Simulation summary

formula, space group, system, theory, remark, result
rhombohedral YOF (01-12)/body-centered cubic Mo (111) stack, -, -, r²SCAN+rVV10, this method missed its lab check, electronic contribution to the film's out-of-plane dielectric constant 3.31
orthorhombic Ba3AlSb3, "Cmce, no. 64", temperature: 300 K, r²SCAN+rVV10, -, 100 × F_cubic/F_harmonic at classical thermal displacements 21; percentage share of four-phonon interactions in the scattering of heat-conducting phonons 7; wave-like tunneling share of κ_L in percent 11
Cmc21 BaZnF4(010) on I41/amd HfSiO4(100), -, -, r²SCAN+rVV10, -, work of separation 0.925 J/m2; shortest distance across the interface 2.16 Å; interface dipole -1.44 eV
tetragonal Zr2FePt9, "P4/mmm, no. 123", -, r2SCAN, -, V_zz at the Zr nucleus -0.14 ×10²¹ V/m²; Zr quadrupolar asymmetry parameter η_Q 0.07; Zr NQCC (absolute value) 0.576 MHz; highest pure quadrupole resonance frequency of zirconium 0.173 MHz; V_zz at the Fe nucleus -1.17 ×10²¹ V/m²; Fe quadrupolar asymmetry parameter η_Q 0.58
Zr2FeRu, Fm-3m, -, r2SCAN, -, net magnetization 0.00 μ_B/atom
inverse spinel CuFe2O4, "Imma, no. 74", temperature: 300 K, r²SCAN+U, -, "phonon thermal conductivity in the a direction inside one 100 nm grain 9.1 W/(m·K); lattice thermal conductivity along the b axis within a single 100 nm grain 11 W/(m·K); single-grain lattice thermal conductivity κ_l (c axis, 100 nm grain) 5.4 W/(m·K)"
ZrGe2/SiGe (110) contact, -, -, r²SCAN with HSE06 band edges, -, Schottky barrier Φ_n 0.70 eV; Schottky barrier Φ_p 0.33 eV
Co2Si/H-terminated diamond (110) contact, -, -, r2SCAN, -, specific interface energy γ_i 1.15 J/m2
RbCaCO3F, P-6m2, -, SevenNet-0 (machine-learned potential), -, elastic stiffness c44 19.63 GPa; Voigt-Reuss-Hill Poisson ratio ν_VRH 0.295; longitudinal wave velocity of the polycrystalline aggregate 5.056 km s⁻¹; transverse elastic wave velocity in the polycrystal 2.726 km s⁻¹; Debye temperature (elastic) 362.2 K
TiWV2C4, C2/m, -, r2SCAN, -, V/N 9.6 A^3/atom
YAu on 4H-SiC(000-1), -, -, r²SCAN with HSE06 band edges, this method failed its lab check, Schottky barrier Φ_n 1.69 eV; Schottky barrier Φ_p 1.45 eV
rhombohedral Li3CuCl4 (11-20) surface, "R3m, no. 160", 3.8 Å slab, HSE06, -, average nearest-neighbour interatomic distance 2.195 Å; film thickness t from the outermost nuclear positions 2.358 Å; minimum interatomic distance 2.119 Å
TiC/GaP (100) contact, -, -, r²SCAN with HSE06 band edges, this method failed a lab check: a barrier's change between two contacts on one III–V crystal; this method failed a lab check: a barrier's change between two nitrides or other such compounds on Si or Ge, Schottky barrier Φ_n 0.963 eV; Schottky barrier Φ_p 1.27 eV
cubic ZrNiCuAl, "F-43m, no. 216", -, r2SCAN, -, Drude plasma energy ħΩ_p 3.48 eV; root-mean-square Fermi velocity 4.12 ×10⁵ m/s; ρ_0λ product 17.3 ×10⁻¹⁶ Ω m²
rhombohedral CoHfF6, "R-3, no. 148", temperature: 300 K, r²SCAN+U, -, "phonon thermal conductivity in the a direction inside one 100 nm grain 2.7 W/(m·K); lattice thermal conductivity along the b axis within a single 100 nm grain 2.7 W/(m·K); single-grain lattice thermal conductivity κ_l (c axis, 100 nm grain) 3.2 W/(m·K)"
orthorhombic YAgTeSe, "Cmm2, no. 35", -, r²SCAN+rVV10, -, "RMS atomic displacement (Ag, a axis, 298 K) 0.144 Å; rms displacement u_rms of Ag along [010] at T = 298 K 0.175 Å; root-mean-square displacement of silver along the c axis at 298 K 0.185 Å; RMS atomic displacement (Y, a axis, 298 K) 0.108 Å; rms displacement u_rms of Y along [010] at T = 298 K 0.099 Å; root-mean-square displacement of yttrium along the c axis at 298 K 0.103 Å"
rhombohedral InGaAl5As7, "R3m, no. 160", same cell size and shape as InGaAl5P7, HSE06, -, elastic stiffness c33 189.7 GPa; elastic stiffness c44 35.15 GPa; Voigt-Reuss-Hill Poisson ratio ν_VRH 0.336; longitudinal wave velocity of the polycrystalline aggregate 5.954 km s⁻¹; transverse elastic wave velocity in the polycrystal 2.956 km s⁻¹; Debye temperature (elastic) 356.9 K
monoclinic CsScBr4, "C2/c, no. 15", -, r²SCAN+rVV10, -, formation energy from the elements -1.98 eV/atom
hexagonal Sc3PdIn3Ge2, "P-62m, no. 189", -, r2SCAN, -, V_zz at the Sc nucleus -0.05 ×10²¹ V/m²; Sc quadrupolar asymmetry parameter η_Q 0.66; Sc NQCC (absolute value) 0.272 MHz; highest pure quadrupole resonance frequency of scandium 0.056 MHz; V_zz at the Pd nucleus -0.19 ×10²¹ V/m²; Pd quadrupolar asymmetry parameter η_Q 0.00
monoclinic BaBi3O4SeI, "C2/m, no. 12", -, "Meep, on r²SCAN with the gap of HSE06", -, wire-grid polarization extinction ratio (PER) at 248 nm 39.3 dB; TM transmittance of the wire grid at 248 nm 42 %
tetragonal Hf2TiGa2, "P4/mbm, no. 127", "Pb_Ga, 1/12 substitution", PBEsol, -, substitutional energy 1.33 eV
changchengite (BiIrS), -, "Se_S, growth conditions most conducive to defect formation", r²SCAN with HSE06 band edges, -, ΔH_f (E_F = E_VBM + E_g/2) 0.08 eV
orthorhombic NiSi, "Pmmn, no. 59", dilute Be solute, r2SCAN, -, dissolution energy of beryllium -0.42 eV; solution enthalpy ΔH_sol of Be at the solid solubility limit 0.20 eV; Be solute misfit volume ΔV -4.4 Å³
orthorhombic CsCuPaSe3, "Cmcm, no. 63", -, HSE06, -, theoretical smallest valence-to-conduction band separation at the same k-point 2.15 eV
orthorhombic VNiRuRh, "Pmmm, no. 47", -, r2SCAN, -, V/N 12.6 A^3/atom
NiRhTeO6, P42nm, at 300 K, r²SCAN+U, -, median free path of the heat carriers 90 nm; κ-weighted median phonon speed 3.8 km s⁻¹; median lifetime of the phonons responsible for heat conduction 21 ps
tetragonal Cu2HgO2, "P41212, no. 92", -, HSE06, -, theoretical VBM–CBM gap 1.37 eV
orthorhombic Sr4Y2Cu4Fe2O15, "Fmmm, no. 69", -, r²SCAN+U, -, V/N 12.2 A^3/atom
tetragonal Ni2PtGa, "P4/mmm, no. 123", -, r2SCAN, -, reflectivity for light of wavelength 450 nm 62 %; reflectivity for light of wavelength 550 nm 65 %; reflectivity for light of wavelength 633 nm 67 %; reflectivity for light of wavelength 650 nm 67 %
tetragonal SrCa15 (001) surface, "P4/mmm, no. 123", "terminated by 2 Ca over 2 Ca, 2 Ca, 2 Ca, 2 Ca, 2 Ca and SrCa and, on the other side, terminated by 2 Ca over SrCa", r2SCAN, -, γ_avg 0.49 J/m2; mean surface stress (f_xx + f_yy)/2 (tension positive) 0.3 N/m
tetragonal CaLa2Au2, "P4/mbm, no. 127", -, r2SCAN, -, "colour parameter L* 82; color coordinate a* -2; CIELAB b* (+ yellow, − blue) 11; CIELAB chroma 11"
orthorhombic InGaAlSb3 (010) surface, "Imm2, no. 44", "terminated by InGaAlSb3 over InGaAlSb3, from the bulk band edges", r²SCAN+rVV10, -, E_vac − E_CBM 4.13 eV